{"compound": "Co2CuAl3", "space_group": "P4/mmm", "system": "(110) surface, 6.0 Å film", "method": "PBEsol+DMFT", "largest long-lived d-shell local moment in the paramagnetic state [Bohr magnetons]": 0.434, "largest instantaneous d-shell magnetic moment [Bohr magnetons]": 1.408, "quasi-particle mass in units of the bare band mass": 1.629}
{"compound": "rhombohedral Ag₂GeTeO₆", "space_group": "R3, rhombohedral", "method": "the RPA on formation and cohesion (on r²SCAN's orbitals)", "RPA-calculated E_form [eV atom⁻¹]": -1.06, "RPA atomization energy per atom [eV atom⁻¹]": 3.69}
{"compound": "orthorhombic Ta₃Mn", "space_group": "Immm, orthorhombic", "method": "r2SCAN", "ωp [eV]": 5.51, "RMS Fermi velocity [×10⁵ m/s]": 5.51, "figure of merit ρ0λ [×10⁻¹⁶ Ω m²]": 9.64, "plasma frequency along the direction where it is lowest [eV]": 4.27, "largest intraband plasma frequency [eV]": 6.23, "ρλ along the most favorable axis [×10⁻¹⁶ Ω m²]": 7.44}
{"compound": "monoclinic Na₂PaTe₃", "space_group": "C2/m, monoclinic", "method": "r²SCAN+rVV10", "E_hull [meV/atom]": 0.0, "E_coh [eV atom⁻¹]": 3.94, "mass density [g/cm3]": 5.66}
{"compound": "monoclinic Fe₆Ir₂RhAu₃", "space_group": "C2/m, monoclinic", "method": "HSE06", "computed VBM–CBM gap [eV]": 0.00}
{"compound": "rhombohedral Cs₂RaZn₃F₁₂", "space_group": "R3̄m, rhombohedral", "method": "HSE06", "maximum absolute local magnetic moment on Zn (atomic-sphere integration) [Bohr magnetons]": 0.21, "maximum absolute local magnetic moment on F (atomic-sphere integration) [Bohr magnetons]": 0.15}
{"compound": "rhombohedral GaSb₃(PO₄)₆", "space_group": "R3, rhombohedral", "method": "HSE06", "computed Eg^dir [eV]": 4.94, "computed electronic band gap Eg with SOC included [eV]": 4.90, "computed lowest direct bandgap including spin-orbit interaction [eV]": 4.94}
{"compound": "monoclinic BaTe₂F₁₀", "space_group": "C2/c, monoclinic", "system": "Fᵢ, at the allowed chemical potentials that minimize its formation energy", "method": "r²SCAN+rVV10 with HSE06 band edges", "defect formation energy with EF halfway between the VBM and CBM [eV]": 0.52}
{"compound": "orthorhombic Au₂GaBi", "space_group": "Pmmn, orthorhombic", "method": "r2SCAN", "computed VBM–CBM gap [eV]": 0.00}
{"compound": "zinc-blende gallium monoarsenide", "system": "Sn_Ga–Se_As center", "method": "r2SCAN", "association energy for Se_As• + Sn_Ga• → (Se_As-Sn_Ga)•• (energy released on pairing) [eV]": -0.46}
{"compound": "orthorhombic RaSn", "space_group": "Cmcm, orthorhombic", "method": "r2SCAN", "net spin moment [μ_B/atom]": 0.00}
{"compound": "cubic Ta₆AlGe", "space_group": "Pm3̄, cubic", "method": "r2SCAN", "EFG Vzz (Ta) [×10²¹ V/m²]": -15.0, "Ta-site field-gradient asymmetry parameter": 0.78, "unsigned quadrupole coupling constant (QCC) of Ta [MHz]": 1151, "highest Ta NQR frequency [MHz]": 231, "EFG Vzz (Al) [×10²¹ V/m²]": 0.00, "EFG Vzz (Ge) [×10²¹ V/m²]": 0.00}